Simulation summary

r2SCAN+U+rVV10 run on trigonal K3NaCr2Br9 (P-3m1) finished: total magnetic moment per formula unit = 7.00 Bohr magnetons
r2SCAN+rVV10 run on rhombohedral Ba15SrTi16O48 (R3m) finished: total magnetic moment per formula unit = 0.00 Bohr magnetons
r²SCAN run on monoclinic Cu2MnF6 (C2/m) (remark: other calculations of this phase find no net moment) finished: total magnetic moment per formula unit = 3.00 Bohr magnetons
GGA-PBEsol run on PtPdNi2 (R3m) (remark: another spin order may be lower) finished: total magnetic moment per formula unit = 2.04 Bohr magnetons
vdW-DF3-opt2 run on rhombohedral La3Te2I2 (R-3m) finished: total magnetic moment per formula unit = 0.00 Bohr magnetons
r²SCAN run on ScTi2Al2 (P4/mbm) finished: total magnetic moment per formula unit = 0.00 Bohr magnetons
r²SCAN run on Pd4Hg3Cd (I4/mmm) finished: total magnetic moment per formula unit = 0.00 Bohr magnetons
GGA-PBE run on hexagonal Pd6SiTe2 (P-62m) finished: total magnetic moment per formula unit = 0.00 Bohr magnetons
r2SCAN+U run on orthorhombic ZnFeRhO4 (Imma) finished: total magnetic moment per formula unit = 0.00 Bohr magnetons
r2SCAN+rVV10 run on Mn5Si3-type Zr5Si3 finished: total magnetic moment per formula unit = 0.00 Bohr magnetons
WC run on orthorhombic FePd5Cu6 (Immm) finished: total magnetic moment per formula unit = 3.87 Bohr magnetons
r²SCAN run on orthorhombic La2YRh (Cmcm) finished: total magnetic moment per formula unit = 0.47 Bohr magnetons